Computed values

compound, symmetry, case, theory, defect's Huang-Rhys factor, room-temperature width of the acceptor's emission band [eV]
MgGa2SiAs4, I-42m, Ge on As's site, "the study of a defect (r²SCAN, along one configuration coordinate)", 10.0, 0.30